crystal & space group & theory & remark & result \\
\hline
PdSeO3 (palladium(II) selenite) & P2_1/m & r²SCAN+SOC & The undoped crystal's own electrons and holes change the coefficient by 10 μV/K or more up to 10¹⁸ per cm³ at 900 K, and the second set's often at heavier doping and lower temperature too. Those values hang on the gap, and on giving electrons and holes the same relaxation time. r2SCAN usually makes a gap too narrow. HSE06 gives these bands a gap of 2.80 eV & intrinsic S at 900 K 22 μV/K \\
HoSe2 & P4/nmm & r²SCAN+SOC & The undoped crystal's own electrons and holes change the coefficient by 10 μV/K or more up to 10²⁰ per cm³ at 300 K, up to 10²¹ at 600 K and up to 10²¹ at 900 K, and the second set's often at heavier doping and lower temperature too. Those values hang on the overlap, and on giving electrons and holes the same relaxation time. r2SCAN can close a real gap & Seebeck coefficient S_a of the undoped material at 300 K 0 μV/K; Seebeck coefficient S_a of the undoped material at 600 K 1 μV/K; Seebeck coefficient S_a of the undoped material at 900 K 1 μV/K; undoped c-axis Seebeck coefficient at 300 K 6 μV/K; undoped c-axis Seebeck coefficient at 600 K -2 μV/K; undoped c-axis Seebeck coefficient at 900 K -17 μV/K \\
Ga2Te5 (digallium pentatelluride) & I4/m & r²SCAN+SOC & The undoped crystal's own electrons and holes change the coefficient by 10 μV/K or more up to 10¹⁸ per cm³ at 900 K, and the second set's often at heavier doping and lower temperature too. Those values hang on the gap, and on giving electrons and holes the same relaxation time. r2SCAN usually makes a gap too narrow. HSE06 gives these bands a gap of 1.44 eV & intrinsic S at 600 K -345 μV/K; intrinsic S at 900 K -216 μV/K \\
Sc4OsCl4 & C2/c & r²SCAN+SOC & The undoped crystal's own electrons and holes change the coefficient by 10 μV/K or more up to 10¹⁸ per cm³ at 600 K and up to 10²⁰ at 900 K, and the second set's often at heavier doping and lower temperature too. Those values hang on the gap, and on giving electrons and holes the same relaxation time. r2SCAN usually makes a gap too narrow. HSE06 gives these bands a gap of 1.30 eV & intrinsic S at 600 K 252 μV/K; intrinsic S at 900 K 225 μV/K \\
CaRh2B2 & Fddd & r²SCAN+SOC & The undoped crystal's own electrons and holes change the coefficient by 10 μV/K or more up to 10²¹ per cm³ at 300 K, up to 10²¹ at 600 K and up to 10²¹ at 900 K, and the second set's often at heavier doping and lower temperature too. Those values hang on the overlap, and on giving electrons and holes the same relaxation time. r2SCAN can close a real gap. HSE06 gives these bands no gap & Seebeck coefficient S_a of the undoped material at 300 K -13 μV/K; Seebeck coefficient S_a of the undoped material at 600 K -27 μV/K; Seebeck coefficient S_a of the undoped material at 900 K -42 μV/K; Seebeck coefficient S_b of the undoped material at 300 K 15 μV/K; Seebeck coefficient S_b of the undoped material at 600 K 29 μV/K; Seebeck coefficient S_b of the undoped material at 900 K 40 μV/K \\
sylvanite AgAuTe4 & - & r²SCAN+SOC & The undoped crystal's own electrons and holes change the coefficient by 10 μV/K or more up to 10²⁰ per cm³ at 300 K, up to 10²⁰ at 600 K and up to 10²⁰ at 900 K, and the second set's often at heavier doping and lower temperature too. Those values, of which some even have their sign reversed, hang on the overlap, and on giving electrons and holes the same relaxation time. r2SCAN can close a real gap. HSE06 gives these bands a gap of 0.05 eV & intrinsic Seebeck coefficient along the direction of highest electrical conductivity at 300 K -21 μV/K; intrinsic Seebeck coefficient along the direction of highest electrical conductivity at 600 K -33 μV/K; intrinsic Seebeck coefficient along the direction of highest electrical conductivity at 900 K -29 μV/K; Seebeck coefficient S of the undoped material at 300 K along the axis of second-highest conductivity 23 μV/K; Seebeck coefficient S of the undoped material at 600 K along the axis of second-highest conductivity 11 μV/K; Seebeck coefficient S of the undoped material at 900 K along the axis of second-highest conductivity -1 μV/K \\
Sr4SbPO & I4mm & r²SCAN+SOC & - & Seebeck coefficient S_a of the undoped material at 900 K -275 μV/K; undoped c-axis Seebeck coefficient at 900 K -777 μV/K \\
Cs2CeCl6 (dicesium cerium hexachloride) & P-3m1 & r²SCAN+SOC & - & intrinsic S at 900 K 1100 μV/K \\